First-principles data

| Crystal | Space group | Theory | Remark | Result |
|---|---|---|---|---|
| Zr$_3$Bi | Pm-3n, #223 | r2SCAN+rVV10 | - | unit cell volume 182.0 Å³; number of atoms in the cell 8 |
| VCoCu | I4mm, #107 | MACE-MPA-0 (machine-learned potential) | - | unit cell volume 71.92 Å³; number of formula units Z 2 |
| Cd$_4$Al$_2$PNO$_4$ | Cm, #8 | MACE-MPA-0 (machine-learned potential) | - | unit cell volume 376.7 Å³; number of atoms in the cell 24; volume per atom 15.69 Å³ |
| Fe$_4$Co$_3$ | I4/mmm, #139 | r2SCAN | - | unit cell volume 160.6 Å³; number of formula units Z 2 |
| Ti2TaWSi4 | Pmm2 | PET-MAD-S 1.6 (machine-learned potential) | doubtful: it relaxed to a cell whose proportions differ from the given one's by over 8% | unit cell volume 117.8 Å³; number of atoms in the cell 8 |
| tetragonal K$_2$SnCl$_6$ | P4/mnc, #128 | MACE-MPA-0 (machine-learned potential) | - | unit cell volume (Z = 2) 546.5 Å³ |
| RhMn | Pm-3m | r2SCAN | - | unit cell volume 27.69 Å³; number of atoms in the cell 2 |
| marcasite CrSb$_2$ | - | HSE06+D3 | D3 may have made this false | unit cell volume 132.9 Å³; number of atoms in the cell 6 |
| Li$_2$IBr | I-42d, #122 | r2SCAN+rVV10 | - | unit cell volume 452.0 Å³; number of atoms in the cell 16 |
| Hf$_3$TaN | Pm-3m, #221 | SG4 | - | unit cell volume (5 atoms) 85.38 Å³ |
| CaTi$_6$O$_{13}$ | P-1, #2 | r2SCAN | - | unit cell volume (Z = 1) 227.8 Å³ |
| BaNiBiO$_6$ | P312, #149 | PBEsol | - | unit cell volume (9 atoms) 136.3 Å³; volume per atom 15.14 Å³ |
| GeSe$_2$ | Pbcn, #60 | r2SCAN | - | unit cell volume (Z = 4) 294.5 Å³ |
| Li$_4$SbO$_5$ | P-1, #2 | PBE | - | unit cell volume (Z = 2) 192.4 Å³ |
| nevskite (BiSe) | P-3m1, #164 | GFN1-xTB (tight binding) | - | unit cell volume (Z = 6) 320.4 Å³; volume per atom 26.70 Å³ |
| GeSb$_2$Te$_4$ | R3m, #160 | rVV10 | - | unit cell volume (hexagonal axes) 688.4 Å³; number of atoms in the cell 21; volume per atom 32.78 Å³ |